A-La2O3; PBEsol; volume of the conventional unit cell (Z = 1) 80.03 Å³; volume per atom 16.01 Å³
Ta2Ru2GaAl (Amm2, #38); PBEsol (remark: doubtful: it relaxed to a cell whose proportions differ from the given one's by over 8%); volume of the conventional unit cell 179.2 Å³; number of formula units Z 2; volume per atom 14.93 Å³
Li2CaO2 (P-3m1, #164); r²SCAN; conventional cell volume (5 atoms) 52.10 Å³
KMgSb (P63/mmc, #194); WC; cell volume V 202.2 Å³; number of atoms in the cell 6
Y2HfN3 (C2/m, #12); HSEsol; unit cell volume 156.7 Å³; number of atoms in the cell 12
Ga4P3N (P-43m, #215); r²SCAN; volume of the unit cell 141.8 Å³; number of formula units Z 1
TaW5Pt2 (P-4m2, #115); BEEF-vdW; unit-cell volume 130.4 Å³; number of atoms in the cell 8
KLaHf2O6 (P4/mmm, #123); SevenNet-0 (machine-learned potential); unit cell volume 140.5 Å³; number of atoms in the cell 10
PtMnSb (I-4m2, #119); PBEsol (remark: not the ground state); unit cell volume 116.8 Å³; number of formula units Z 2; volume per atom 19.47 Å³
FeRuO4 (P21/c, #14); r²SCAN; volume of the unit cell (Z = 2) 124.2 Å³
PdAsO4 (C2/c, #15); r²SCAN; unit-cell volume 356.6 Å³; number of formula units Z 4
MgZn3Te4 (Cm, #8); PBEsol; volume of the conventional unit cell 466.6 Å³; number of formula units Z 2; volume per atom 29.16 Å³
K3AlH6 (P21/c, #14); PBE; conventional cell volume 312.8 Å³; number of atoms in the cell 20; volume per atom 15.64 Å³
Cd2SSe (P3m1); PBE+D3(BJ); cell volume V 212.1 Å³; number of atoms in the cell 8
antifluorite Mg2C; LDA; unit-cell volume 158.1 Å³; number of atoms in the cell 12; volume per atom 13.17 Å³
Zr2Cu2Si2AsP (P4mm, #99); r²SCAN; conventional cell volume 125.6 Å³; number of atoms in the cell 8
V3GaC (Pm-3m, #221); TPSS; cell volume V 62.25 Å³; number of formula units Z 1
BaNi2P2 (I4/mmm); SevenNet-0 (machine-learned potential); unit cell volume 184.6 Å³; number of formula units Z 2
MoN (P63/mmc, #194); r2SCAN+D3(BJ); cell volume (8 atoms) 79.10 Å³
MnZnSe2 (P-4m2); LDA+U; unit-cell volume 87.80 Å³; number of atoms in the cell 4
Al2B4N5As (Amm2, #38); rev-vdW-DF2; unit cell volume (Z = 2) 268.0 Å³; volume per atom 11.17 Å³
Ta2VC3 (Immm, #71); MACE-MPA-0 (machine-learned potential); volume of the unit cell (Z = 2) 126.8 Å³
Ta3Mg (P4/mmm, #123); HSE06; conventional cell volume (4 atoms) 74.71 Å³
H6Si2C2O3 (P321, #150); HSE06+D3; unit cell volume (13 atoms) 163.0 Å³